Computed values

When double perovskite NaLa2IrO6 is calculated with r2SCAN, the vibrational entropy at 50 K is 20 J/(mol K), the vibrational entropy at 100 K is 65 J/(mol K), the vibrational entropy at 200 K is 155 J/(mol K), the vibrational entropy at 298 K is 229 J/(mol K), the vibrational entropy at 600 K is 384 J/(mol K) and the vibrational entropy at 1000 K is 507 J/(mol K).
When Sn3Ge in P-4m2 is calculated with r2SCAN, the vibrational entropy at 50 K is 27.6 J/(mol K), the vibrational entropy at 100 K is 66.8 J/(mol K), the vibrational entropy at 200 K is 124.0 J/(mol K), the vibrational entropy at 298 K is 161.6 J/(mol K), the vibrational entropy at 600 K is 229.6 J/(mol K) and the vibrational entropy at 1000 K is 280.4 J/(mol K).
When Rb3ZnH5 in I4/mcm is calculated with r2SCAN, the vibrational entropy at 50 K is 50.4 J/(mol K), the vibrational entropy at 100 K is 108.0 J/(mol K), the vibrational entropy at 200 K is 184.5 J/(mol K), the vibrational entropy at 298 K is 240.3 J/(mol K), the vibrational entropy at 600 K is 360.0 J/(mol K) and the vibrational entropy at 1000 K is 461.7 J/(mol K).
When inverse spinel nickel indium sulfide (NiIn2S4) in Imma is calculated with r2SCAN, the vibrational entropy at 50 K is 21.0 J/(mol K), the vibrational entropy at 100 K is 67.2 J/(mol K), the vibrational entropy at 200 K is 151.2 J/(mol K), the vibrational entropy at 298 K is 212.1 J/(mol K), the vibrational entropy at 600 K is 328.3 J/(mol K) and the vibrational entropy at 1000 K is 416.5 J/(mol K).
We ran r2SCAN on orthorhombic barium metaniobate (BaNb2O6) in C2221 and found that its vibrational entropy at 50 K is 17.1 J/(mol K), its vibrational entropy at 100 K is 54.9 J/(mol K), its vibrational entropy at 200 K is 130.5 J/(mol K), its vibrational entropy at 298 K is 193.5 J/(mol K), its vibrational entropy at 600 K is 329.4 J/(mol K) and its vibrational entropy at 1000 K is 438.3 J/(mol K).
We ran r2SCAN on La2GeS5 in P21/c and found that its vibrational entropy at 50 K is 27.2 J/(mol K), its vibrational entropy at 100 K is 84.8 J/(mol K), its vibrational entropy at 200 K is 183.2 J/(mol K), its vibrational entropy at 298 K is 252.8 J/(mol K), its vibrational entropy at 600 K is 385.6 J/(mol K) and its vibrational entropy at 1000 K is 486.4 J/(mol K).
We ran r2SCAN on Cr3Si-type Nb3Rh and found that its vibrational entropy at 50 K is 9.2 J/(mol K), its vibrational entropy at 100 K is 40.4 J/(mol K), its vibrational entropy at 200 K is 94.4 J/(mol K), its vibrational entropy at 298 K is 130.8 J/(mol K), its vibrational entropy at 600 K is 198.4 J/(mol K) and its vibrational entropy at 1000 K is 249.2 J/(mol K).
Experiment gives CdF2 (Fm-3m) a standard entropy of 77.4 J/(mol K) (single crystal, 298 K). When fluorite cadmium fluoride (CdF2) is calculated with r2SCAN, the vibrational entropy at 50 K is 6.3 J/(mol K), the vibrational entropy at 100 K is 23.4 J/(mol K), the vibrational entropy at 200 K is 57.0 J/(mol K), the vibrational entropy at 298 K is 82.5 J/(mol K), the vibrational entropy at 600 K is 131.7 J/(mol K) and the vibrational entropy at 1000 K is 169.2 J/(mol K).
We ran r2SCAN on yttrium oxycyanamide (Y2O2(CN2)) in P63/mmc and found that its vibrational entropy at 50 K is 5.6 J/(mol K), its vibrational entropy at 100 K is 28.0 J/(mol K), its vibrational entropy at 200 K is 81.2 J/(mol K), its vibrational entropy at 298 K is 126.7 J/(mol K), its vibrational entropy at 600 K is 225.4 J/(mol K) and its vibrational entropy at 1000 K is 306.6 J/(mol K).
When Y3GaS6 in Cmc21 is calculated with r2SCAN, the vibrational entropy at 50 K is 24 J/(mol K), the vibrational entropy at 100 K is 86 J/(mol K), the vibrational entropy at 200 K is 205 J/(mol K), the vibrational entropy at 298 K is 292 J/(mol K), the vibrational entropy at 600 K is 457 J/(mol K) and the vibrational entropy at 1000 K is 583 J/(mol K).
We ran r2SCAN on Eu2H3Br in P-3m1 and found that its vibrational entropy at 50 K is 26.4 J/(mol K), its vibrational entropy at 100 K is 65.4 J/(mol K), its vibrational entropy at 200 K is 115.8 J/(mol K), its vibrational entropy at 298 K is 151.2 J/(mol K), its vibrational entropy at 600 K is 230.4 J/(mol K) and its vibrational entropy at 1000 K is 299.4 J/(mol K).
We ran r2SCAN+rVV10 on SrCa5Te6 in C2/m and found that its vibrational entropy at 50 K is 71 J/(mol K), its vibrational entropy at 100 K is 198 J/(mol K), its vibrational entropy at 200 K is 377 J/(mol K), its vibrational entropy at 298 K is 491 J/(mol K), its vibrational entropy at 600 K is 697 J/(mol K) and its vibrational entropy at 1000 K is 848 J/(mol K).
We ran r2SCAN+U on Mn2P2O7 in P21/c and found that its vibrational entropy at 50 K is 13 J/(mol K), its vibrational entropy at 100 K is 50 J/(mol K), its vibrational entropy at 200 K is 126 J/(mol K), its vibrational entropy at 298 K is 192 J/(mol K), its vibrational entropy at 600 K is 341 J/(mol K) and its vibrational entropy at 1000 K is 470 J/(mol K).
We ran r2SCAN+rVV10 on MgSn2Se4 in C2/m and found that its vibrational entropy at 50 K is 49.0 J/(mol K), its vibrational entropy at 100 K is 121.8 J/(mol K), its vibrational entropy at 200 K is 224.7 J/(mol K), its vibrational entropy at 298 K is 290.5 J/(mol K), its vibrational entropy at 600 K is 410.2 J/(mol K) and its vibrational entropy at 1000 K is 498.4 J/(mol K).
When BaPdGe3 in I4mm is calculated with r2SCAN, the vibrational entropy at 50 K is 24.5 J/(mol K), the vibrational entropy at 100 K is 76.0 J/(mol K), the vibrational entropy at 200 K is 150.5 J/(mol K), the vibrational entropy at 298 K is 197.5 J/(mol K), the vibrational entropy at 600 K is 283.0 J/(mol K) and the vibrational entropy at 1000 K is 346.5 J/(mol K).
We ran r2SCAN+rVV10 on Ba2SiTe2Se2 in P21/m and found that its vibrational entropy at 50 K is 59.5 J/(mol K), its vibrational entropy at 100 K is 136.5 J/(mol K), its vibrational entropy at 200 K is 236.6 J/(mol K), its vibrational entropy at 298 K is 301.0 J/(mol K), its vibrational entropy at 600 K is 420.0 J/(mol K) and its vibrational entropy at 1000 K is 508.2 J/(mol K).